Compound & Symmetry & System & Method & Remark & Result \\
\hline
LiSr3BiO6 & C2/c & - & r²SCAN shifted to the HSE06 gap & - & energy at which direct absorption first reaches 1 per micrometre 4.10 eV; calculated absorption onset relative to the band gap 0.42 eV; energy at which direct absorption first reaches 10 per micrometre 4.49 eV; optical absorption coefficient for vertical transitions at a wavelength of 589 nm 0.00 per μm; η$_{max}$ of an ideal 0.5 μm thick solar cell (direct transitions only) 0.0 % \\
In$_{3}$LiAs$_{2}$Se$_{2}$ & P-4m2, No. 115 & - & r²SCAN+rVV10 shifted to the HSE06 gap & - & RI (long-wavelength limit) 2.86; optical dielectric constant 8.18; optical constant n at 589 nm 3.18; static electronic birefringence 0.043; birefringence at a wavelength of 589 nm 0.063; energy at which direct absorption first reaches 1 per micrometre 1.22 eV \\
ScZrVOs3 & P4mm & partner: MgO(001) & r²SCAN+rVV10 & - & r2SCAN+rVV10 work of adhesion to MgO(001) 2.78 J/m² \\
A15 PbNb$_{3}$ & - & - & r2SCAN & - & absorptive part of the interband relative permittivity at 0.5 eV 78; absorptive part of the interband relative permittivity at 0.75 eV 53; absorptive part of the interband relative permittivity at 1 eV 28; absorptive part of the interband relative permittivity at 1.25 eV 34; absorptive part of the interband relative permittivity at 1.5 eV 34; absorptive part of the interband relative permittivity at 2 eV 26 \\
amorphous silicon zirconium oxynitride (Zr/(Si+Zr) = 0.19, N/(N+O) = 0.65) & - & - & r²SCAN+rVV10 & a learned potential made the glass & electronic dielectric constant ε$_{el}$ 3.98; ε$_{static}$ 9.68 \\
Al$_{3}$PAs$_{2}$ & Imm2, No. 44 & at 2 GPa & MS2 & - & calculated bandgap energy 1.75 eV \\
Mg$_{3}$TeO$_{6}$ & P2$_{1}$/c, No. 14 & - & r2SCAN & - & nearest-neighbour Te–O distance 1.91 Å; nearest-neighbour Mg–O distance 1.98 Å \\
HfTiCu & I4mm & - & r2SCAN & - & (ρλ)_max (worst transport axis) 33.2 ×10⁻¹⁶ Ω m² \\
chalcopyrite-type BeSiP$_{2}$ & - & - & r2SCAN & - & average Bader charge of Be 1.60 e; average Bader charge of Si 2.14 e; average Bader charge of P -1.87 e \\
Na2Au2SeS & Amm2 & - & r2SCAN & - & nearest-neighbour Au–S distance 2.31 Å; nearest-neighbour Au–Se distance 2.43 Å; nearest-neighbour Na–Se distance 2.88 Å; nearest-neighbour Na–S distance 2.89 Å \\
MgRh2AgB & P4/mmm & - & HSE06 & - & lowest zone-center optical phonon frequency (negative if imaginary) 80.91 1/cm \\
GaFe$_{2}$AgTe$_{4}$ & P1, No. 1 & - & HSE06 & not the ground state; doubtful & calculated bandgap energy 0.32 eV \\
alpha-Al$_{2}$O$_{3}$ & - & V$_{\mathrm{O}}$–V$_{\mathrm{Al}}$ & HSE06 & the host may rearrange around v_Al–v_O(+2); another spin is within 0.1 eV & net spin moment at charge +2 1 Bohr magnetons \\
NiHf$_{6}$Ge$_{2}$ & P-62m, No. 189 & - & r2SCAN & - & Ge 4p orbital occupancy per atom 3.1; band center ε_4p − E$_{F}$ of occupied Ge states -2.88 eV \\
Y2CoNi & P21/m & - & r2SCAN & - & C11 92.5 GPa; C12 57.0 GPa; C13 51.9 GPa; C22 107 GPa; C23 57.4 GPa; C33 108 GPa \\
BiScTeO6 & P-31c & - & r²SCAN shifted to the HSE06 gap & - & n$_{o}$(589 nm) 2.18; real part of the refractive index for E ∥ c at 589 nm 2.14 \\